First-principles data

Task: estimate the GFN1-xTB (tight binding) result for AlGa2As3 (P-3m1).
Answer: frequency of the lowest Γ-point optical mode (negative values denote imaginary frequencies) 66.43 cm-1

Task: estimate the r²SCAN+rVV10 result for a self-trapped hole (STH) in MoW2Se2S4 (P-6m2) (remark: no self-trapped carrier was found).
Answer: polaron self-trapping energy 0.00 eV

Q: What does r²SCAN + spin-orbit coupling give for SnAg2Se2S (Cmc2_1) (remark: The undoped crystal's own electrons and holes change the coefficient by 10 μV/K or more up to 10¹⁸ per cm³ at 300 K, up to 10¹⁹ at 600 K and up to 10²⁰ at 900 K, and the second set's often at heavier doping and lower temperature too. Those values, of which some even have their sign reversed, hang on the gap, and on giving electrons and holes the same relaxation time. r2SCAN usually makes a gap too narrow. HSE06 gives these bands a gap of 0.80 eV)?
A: The a-axis electrical conductivity per relaxation time σ/τ of the undoped material at 300 K is 0.012 ×10¹⁸ per Ω m s, the a-axis electrical conductivity per relaxation time σ/τ of the undoped material at 600 K is 0.31 ×10¹⁸ per Ω m s, the a-axis electrical conductivity per relaxation time σ/τ of the undoped material at 900 K is 1.1 ×10¹⁸ per Ω m s, the intrinsic electrical conductivity in the b direction divided by the relaxation time at 300 K is 0.016 ×10¹⁸ per Ω m s, the intrinsic electrical conductivity in the b direction divided by the relaxation time at 600 K is 0.41 ×10¹⁸ per Ω m s and the intrinsic electrical conductivity in the b direction divided by the relaxation time at 900 K is 1.4 ×10¹⁸ per Ω m s.

Experiment gives GeTe (R3m) a density of 6.2 g/cm³ (rhombohedral, low-temperature, experimental density).
Task: estimate the r²SCAN+D4 result for α-GeTe (R3m).
Answer: density 5.94 g/cc

Q: What does r²SCAN+rVV10 with HSE06 band edges give for Pnma CaTiO3(100) on P21/c SrNb2O6(010), fit 2?
A: The valence-band edge of CaTiO3 above that of SrNb2O6 is 0.305 eV and the conduction-band edge of CaTiO3 above that of SrNb2O6 is -0.279 eV.

Task: estimate the HSE06 result for TbAg3(CN)6·3H2O (P6_3/mcm) (remark: 4f levels left out).
Answer: calculated E_g 3.17 eV

Q: What does r²SCAN give for Sn3Sc5 (P6_3/mcm)?
A: The Sc 3d partial density of states at the Fermi level per eV per Sc atom is 0.88, the Sn 5s partial density of states at the Fermi level per eV per Sn atom is 0.006 and the Sn 5p partial density of states at the Fermi level per eV per Sn atom is 0.069.

Q: What does r²SCAN give for Y2NBi (P4/nmm)?
A: The volume per atom is 23.4 Å³ per atom.

Task: estimate the r²SCAN+rVV10 result for Au3FrSe2 (P-3m1).
Answer: m_h* (ab plane) 0.57 m_0 and hole effective mass along the c axis 1.3 m_0

Q: What does r²SCAN+rVV10 give for the Ni3Se2 (10-11) (R32)/Ag3PS4 (100) (Pmn2_1) interface (remark: this method failed a lab check: work of separation)?
A: The ideal work of separation (W_sep) is 0.752 J m⁻².

Q: What does PBEsol+DMFT give for MnMo7 (P4/mmm)?
A: The largest screened d-shell local moment in the paramagnetic phase is 1.457 μB, the maximum short-time (τ = 0) d-shell moment is 2.463 μB and the quasi-particle mass in units of the bare band mass is 1.790.

Q: What does PBEsol+DMFT give for CoTa2 (I4/mcm)?
A: The largest screened d-shell local moment in the paramagnetic phase is 0.080 μB, the maximum short-time (τ = 0) d-shell moment is 1.435 μB and the quasi-particle mass in units of the bare band mass is 1.077.